crystal & symmetry & case & functional & remark & result \\
\hline
AgPdBr₃ & #2 & - & r²SCAN+rVV10 & - & effective mass mn* for electrons 19° away from [111̄] 1.6 mₑ; effective mass mn* for electrons 9° away from [11̄1̄] 3.5 mₑ; effective electron mass at 26° to the a* axis 20 mₑ \\
Pb₂LaSbO₆ & #148 & - & DFT-r2SCAN & - & magnitude of the O quadrupole coupling constant 3.77 MHz; highest NQR transition frequency for O 1.07 MHz \\
Sr₃FeRhO₆ & #167 & - & r²SCAN+U and HSE06 & - & wavenumber ν̃ of the most intense IR line 563 1/cm; integrated IR intensity (strongest peak) 1464 km/mol; combined IR intensity of all vibrational modes 6860 km/mol; highest polar LO phonon frequency 640 1/cm \\
La₂PdZnSb₂O₂ & #115 & - & TM & - & cell volume per atom 21 Å^3/atom \\
orthorhombic PbZrO₃(011) & - & O-terminated, with O and O beneath, from the bulk band edges & DFT-r2SCAN & - & surface electron affinity (EA) 2.9 eV \\
K3Sr(BO3)2 & P-3m1 & - & DFT-r2SCAN & - & DOS(EF) 0.41 per eV per atom \\
Cs2MnSiS4 & Fddd & - & r²SCAN+rVV10 & - & energy above the convex hull 13 meV/atom; E_coh per atom 4.05 eV/atom; ρ_calc 3.30 g cm⁻³ \\
Sr₂ZnGe₃ & #69 & - & DFT-r2SCAN & - & mean imaginary part of the interband dielectric function from 800 to 2500 nm 15 \\
HgC₄N₂H₄Br₂ & #12 & electrons & HSE06 + spin-orbit coupling & - & S at carrier concentration 1e+18 cm⁻³ and T = 600 K -655 μV/K; S at carrier concentration 1e+19 cm⁻³ and T = 600 K -457 μV/K; S at carrier concentration 1e+20 cm⁻³ and T = 600 K -264 μV/K; S at carrier concentration 1e+21 cm⁻³ and T = 600 K -101 μV/K \\
tetragonal LaC₂(101) & #139 & terminated by half a layer of La, with C beneath & DFT-r2SCAN & - & vertical relaxation of surface lanthanum (negative towards the centre of the slab) -0.34 Å \\
BAsO₄ & #216 & in the unit cell of BNbO₄ & HSE06+BSE & - & EB of the lowest-lying direct exciton 1.162 eV \\
GaSiS & #166 & - & r²SCAN+rVV10 & - & sliding barrier ΔE_slide 1.70 meV/Å^2; sliding energy barrier (higher value if there are two interlayer gaps) 1.70 meV/Å^2 \\
InGeNbO₆ & #102 & - & DFT-r2SCAN & signs depend on the cell's orientation & NLO coefficient d33 -8.31 pm/V; NLO coefficient d31 0.68 pm/V \\
K₂CuNbSe₄ & #70 & - & r²SCAN and r²SCAN+rVV10 & - & clamped-ion dielectric permittivity ε(∞) 5.06; ionic dielectric constant ε_ion 3.02; refractive index 2.25; optical anisotropy Δn 0.400; sub-bandgap reflectance 0.148; electronic polarizability 31.2 Å³ per formula unit \\
BiSBr & P21/m & sheet, 2 layers & TASK & - & surface electron affinity (EA) 4.2 eV \\
Ca₂Y₂AgAuTe₆ & #38 & biaxial ε∥ = -2%, (001) plane & DFT-r2SCAN & - & distance from Te to its farthest first-shell neighbor 3.286 Å; strain component in the direction normal to (001) 1.609 % \\
La₅PtCu₂ & #140 & - & DFT-r2SCAN & - & number of electrons in occupied 3d states per Cu atom 9.7; Cu 3d-band center vs. EF (occupied states) -3.16 eV \\
CaPb2TeO6 & R-3 & - & r²SCAN+U, scaled to measurement & - & r2SCAN+U-derived photon energy of Mn(II) emission 2.18 eV \\
Ra₂NdPtO₆ & #225 & - & DFT-HSE06 & 4f moments left out & maximum absolute site-projected moment within Pt spheres 0.35 μB \\
Mn6(PO4)4·H2O & Cc & - & r²SCAN+U & - & bulk modulus 104 GPa \\
Mg₂Co₃CrS₈ & #166 & - & DFT-r2SCAN & - & E(VB) − E(VB−1) in the spin channel of the valence-band maximum 0.01 eV \\
ordered W₀.₈Mo₀.₂C & #187 & - & PET-OMat-S (machine-learned potential) & - & min. optical phonon freq. at Γ (imag. as negative) 89.48 1/cm \\
WMo₂Te₄Se₂ & #156 & electrons & r²SCAN + spin-orbit coupling & The undoped crystal's own electrons and holes change the coefficient by 10 μV/K or more up to 10¹⁸ per cm³ at 600 K and up to 10¹⁹ at 900 K, and the second set's often at heavier doping and lower temperature too. Those values hang on the gap, and on giving electrons and holes the same relaxation time. r2SCAN usually makes a gap too narrow. HSE06 gives these bands a gap of 0.71 eV & S at carrier concentration 1e+18 cm⁻³ and T = 300 K -463 μV/K; S at carrier concentration 1e+19 cm⁻³ and T = 300 K -265 μV/K; S at carrier concentration 1e+20 cm⁻³ and T = 300 K -80 μV/K; S at carrier concentration 1e+21 cm⁻³ and T = 300 K -37 μV/K \\
TbTl₃ & #221 & - & DFT-r2SCAN & - & plasma energy 6.40 eV; root mean square (RMS) electron velocity on the Fermi surface 9.46 ×10⁵ m/s; ρλ 12.2 ×10⁻¹⁶ Ω m² \\